Cs2Se (caesium selenide), film with its surfaces parallel to the (010) planes, thickness ≈ 10 Å, Rb substituted for the outermost Cs | PBEsol | ionization energy: 3.01 eV
NbSiO3N(100) surface [Ima2, #46] | r²SCAN | surface ionization energy: 7.23 eV